DFT results

Task: estimate the r²SCAN+rVV10 result for La4GaI5 [C2/m].
Answer: total magnetic moment per formula unit 0.00 μB

Q: What does r2SCAN give for Cu$_7$Sb [P-6m2]?
A: The net moment per formula unit is 0.00 μB.